With HSE06, we obtain for Bi4Cd3K4Sr (I-42m) a calculated band-gap energy of 0.5 eV.
With r²SCAN, we obtain for La2O5Th (R-3m) a Wulff-averaged surface energy of 0.83 J m-2, a proportion of the equilibrium particle surface occupied by the dominant facet type of 82 %, a flatness of the Wulff construction of 1, a crystal elongation from the Wulff construction of 1.01, a Wulff crystal sphericity of 0.85 and a 5 nm particle formation energy of -3.755 eV/atom.